Measured properties

Cu (Fm-3m, fcc) by measurement -> Sommerfeld coefficient 0.69 mJ/(mol K²)
Re (P63/mmc, hcp) by measurement -> Sommerfeld coefficient 2.5 mJ/(mol K²)
As by measurement -> Sommerfeld coefficient 0.19 mJ/(mol K²)
CoSe2 by measurement -> Sommerfeld coefficient 18 mJ/(mol K²)
YbCo2Zn20 (Fd-3m, CeCr2Al20 type, heavy fermion, low-temperature value) by measurement -> Sommerfeld coefficient 7900 mJ/(mol K²)
K (low temperature) by measurement -> Sommerfeld coefficient 2 mJ/(mol K²)
Hg (α) by measurement -> Sommerfeld coefficient 1.8 mJ/(mol K²)
CeORuP (P4/nmm, ZrCuSiAs type) by measurement -> Sommerfeld coefficient 77 mJ/(mol K²)
Ag by measurement -> Sommerfeld coefficient 0.61 mJ/(mol K²)
CeCoIn5 (C/T at 2.3 K, 2.3 K) by measurement -> Sommerfeld coefficient 300 mJ/(mol K²)
Cu (Fm-3m, fcc) by measurement -> Sommerfeld coefficient 0.67 mJ/(mol K²)
Na (possibly part bcc, part hcp after low-temperature martensitic transformation) by measurement -> Sommerfeld coefficient 1.4 mJ/(mol K²)
UAu3Ni2 (F-43m, polycrystal, AuBe5 type, fit 10-20 K) by measurement -> Sommerfeld coefficient 270 mJ/(mol K²)
URu2Si2 by measurement -> Sommerfeld coefficient 75 mJ/(mol K²)
UGaNi (P-62m, Fe2P type) by measurement -> Sommerfeld coefficient 59 mJ/(mol K²)
CeSi1.7 (magnetically ordered below 10.9 K) by measurement -> Sommerfeld coefficient 75 mJ/(mol K²)